HSE06 + SOC predicts that hole transport in tetragonal Mg2SrBaF8 [I-4] (remark: The holes are so heavy that they may hop rather than move in bands, which the calculation assumes) has a highest power factor over relaxation time (300 K) of 9.2 ×10¹⁰ W/(m K² s), a highest power factor over relaxation time (600 K) of 9.8 ×10¹⁰ W/(m K² s) and a highest power factor over relaxation time (900 K) of 9.3 ×10¹⁰ W/(m K² s).

r2SCAN+rVV10 predicts that ScInS3 [Cmc21] has a field gradient Vzz (Sc) of -0.45 ×10²¹ V/m², a field gradient's asymmetry (Sc) of 0.96, a quadrupole coupling size (Sc) of 2.41 MHz, a highest NQR line (Sc) of 0.465 MHz, a field gradient Vzz (In) of 10.3 ×10²¹ V/m² and a field gradient's asymmetry (In) of 0.48.

r²SCAN predicts that rhombohedral Co3Fe3Si2 [R3m] has a log moment slope with log volume of 0.28 and a hydrostatic bulk modulus of 241 GPa.

GGA-PBEsol predicts that CsLiHgF6 [P312] has a lowest optical phonon at the zone centre (negative if imaginary) of -116.4 cm⁻¹.

r2SCAN+rVV10 predicts that trigonal Zr3IBr7 [P3m1] has a bulk over shear modulus of 1.71, a longitudinal sound speed of 2.73 km/s, a transverse sound speed of 1.56 km/s, a mean sound speed of 1.74 km/s, a Debye temperature of 166 K and a minimum lattice thermal conductivity of 0.34 W/(m K).

r²SCAN predicts that CaY4Ag5 [P4/mmm] has a states at the Fermi level of 0.60 per eV per atom.

r2SCAN+rVV10 shifted to the HSE06 gap gives orthorhombic ZnCa2SrSe4 [Cmcm] a refractive index at long wavelengths of 2.32, an electronic permittivity of 5.39, a refractive index at 589 nm of 2.45, a birefringence at long wavelengths of 0.030, a birefringence at 589 nm of 0.029 and a Abbe number of 13.

r2SCAN with HSE06 band edges predicts that the AlGaSb2(001)/Mg interface (remark: this method failed a lab check: a barrier's change between two contacts on one III–V crystal; this method failed a lab check: a barrier's change between two nitrides or other such compounds on Si or Ge) has an electron barrier of 0.30 eV and a hole barrier of 0.55 eV.

r²SCAN predicts that tetragonal IrNiCaSi2 [I-4m2] has a states at the Fermi level per eV per atom of its element (Ca 3d) of 0.28, a states at the Fermi level per eV per atom of its element (Ni 3d) of 0.48, a states at the Fermi level per eV per atom of its element (Ir 5d) of 0.46 and a states at the Fermi level per eV per atom of its element (Si 3p) of 0.28.

r2SCAN+rVV10 gives monoclinic ScMgRbTe3 [P21/m] a bulk modulus of 21 GPa.

HSE06 gives Be at the Al position (Be_{Al}) in amorphous aluminum-oxygen (40 at.% Al and 60 at.% O) (remark: this method failed its lab check; a learned potential made the glass; the carrier often lies away from the defect) a standard deviation over sites of the transition level above valence band (0/-1) of 0.16 eV.

r²SCAN gives tetragonal Co7Cr [P4/mmm] (+3% biaxial strain in the (001) plane) a density of states within about 0.2 eV of the Fermi level of 0.870 states/eV per atom, a spin polarisation near the Fermi level of -1.15 % and a largest spin moment on one atom of 2.658 μB.

r2SCAN+U predicts that tetragonal CoBa2F6 [I4/mmm] has a mean Bader basin volume (Ba) of 23.2 Å³, a mean Bader basin volume (Co) of 8.8 Å³ and a mean Bader basin volume (F) of 13.5 Å³.

r2SCAN+rVV10 predicts that triclinic AmCl4 [P-1] has an other spins edge below the valence band top of 1.51 eV and an other spins edge above the conduction band bottom of 1.21 eV.

r2SCAN+rVV10 gives Au2Bi2Sb [R-3m] an elastic constant (C11) of 109 GPa, an elastic constant (C12) of 59.8 GPa, an elastic constant (C13) of 77.0 GPa, an elastic constant (C33) of 86.0 GPa, an elastic constant (C44) of 42.2 GPa and an elastic constant (C14) of -28.4 GPa.

r2SCAN+rVV10 and r2SCAN gives tetragonal Ba2GeTe2F2 [P-4m2] a mean longitudinal polar phonon of 21 meV.

r2SCAN+rVV10 predicts that rock salt-type NaCl(110) covered by Bi(0001) has a spacing of 2.96 Å.

r2SCAN+D3(BJ)-ATM predicts that tetragonal Ag2SbAlTe4 [I-4] has a hole mass (harmonic mean over directions) of 0.448 m_e.

r²SCAN predicts that V2Se3 [P-1] has an elastic constant (C11) of 111 GPa, an elastic constant (C12) of 39.5 GPa, an elastic constant (C13) of 36.0 GPa, an elastic constant (C22) of 134 GPa, an elastic constant (C23) of 37.5 GPa and an elastic constant (C33) of 128 GPa.

r²SCAN predicts that orthorhombic IrMo3Nb4 [Pmmm] has an absorption of a small sphere in water (400 to 700 nm) of 11 μm²/μm³ and an absorption of a small sphere in water (700 to 1350 nm) of 2.8 μm²/μm³.

r2SCAN+rVV10 shifted to the HSE06 gap gives rhombohedral Tl2BaSe2O6 [R-3m] a refractive index at 589 nm (across c) of 1.79 and a refractive index at 589 nm (along c) of 1.72.

r2SCAN+rVV10 gives Zr2BiAs [R-3m] a volume of 23.2 Å³/atom.

r2SCAN+rVV10 shifted to the HSE06 gap predicts that orthorhombic PbTl2CsBr5 [Immm] has a refractive index at long wavelengths of 2.06, an electronic permittivity of 4.25, a refractive index at 589 nm of 2.19, a birefringence at long wavelengths of 0.100, a birefringence at 589 nm of 0.117 and a Abbe number of 11.

r²SCAN predicts that monoclinic MgY5 [Cm] has a shear modulus of 19.5 GPa, a Young's modulus of 50.3 GPa, a Poisson ratio of 0.29, a density of 4.09 g/cm³, a hydrostatic bulk modulus of 39.9 GPa and a universal anisotropy index of 1.2.